With r2SCAN meta-GGA, we obtain for Cl1 F1 Yb1 (space group P4/nmm, no. 129) an Yb c-axis RMS displacement at 298 K of 0.097 Å, an rms vibrational amplitude of ytterbium in a direction perpendicular to c at 298 K of 0.087 Å, a Cl c-axis RMS displacement at 298 K of 0.100 Å, an rms vibrational amplitude of chlorine in a direction perpendicular to c at 298 K of 0.102 Å, a F c-axis RMS displacement at 298 K of 0.102 Å and an rms vibrational amplitude of fluorine in a direction perpendicular to c at 298 K of 0.095 Å. Calculations on Ba3Sc2O6 (space group I4/mmm) with r2SCAN meta-GGA yield a m_h (∥ ab) of 1.1 mₑ.